crystal; space group; method; remark; total magnetic moment per formula unit [μB]
AlGd3N; Pm-3m, No. 221; r²SCAN; -; 21.78
PdCo4Ni; P3m1, No. 156; r²SCAN; another spin order may be lower; 8.44
Pt4Co; I4/mmm, No. 139; r²SCAN; -; 3.36
In2Pt4Eu3; C2/c, No. 15; GGA-PBE; -; 20.65